First-principles data

Co3Si4O10F2 [P-1] was studied in r²SCAN+U+rVV10, where its bulk modulus K equals 75 GPa.
Within HSE06, Reuss's bound, as under hydrostatic pressure, terbium phosphate [I41/amd] is found to have a bulk modulus K of 141 GPa.